Simulation summary

We ran PBEsol on ScZnInC$_{2}$ (P-4m2) and found that its volume of the conventional unit cell is 74.95 Å³ and its number of formula units Z is 1. We ran r2SCAN on UPt2Cd2 (I4/mmm) and found that its cell volume V is 197.0 Å³, its number of atoms in the cell is 10 and its volume per atom is 19.70 Å³. When Zn$_{8}$S$_{2}$TeSe$_{5}$ (Pm) is calculated with Stillinger-Weber (force field), the unit cell volume is 366.2 Å³ and the number of formula units Z is 1. We ran r2SCAN on CsScMgF$_{6}$ (P312) and found that its unit cell volume is 164.7 Å³, its number of formula units Z is 1 and its volume per atom is 18.30 Å³. We ran r2SCAN on CsAgH$_{2}$ (C2/c) and found that its cell volume V (16 atoms) is 358.2 Å³ and its volume per atom is 22.39 Å³. We ran r2SCAN on VPd$_{8}$Cu$_{2}$ (C2/m) and found that its volume of the conventional unit cell is 312.4 Å³ and its number of atoms in the cell is 22. When TiNbO$_{3}$N (C2/m) is calculated with r2SCAN+U, the cell volume is 294.5 Å³ and the number of formula units Z is 4. We ran PET-OMat-S (machine-learned potential) on CoCu$_{3}$ (Pm-3m) and found that its conventional cell volume (Z = 1) is 46.53 Å³ and its volume per atom is 11.63 Å³.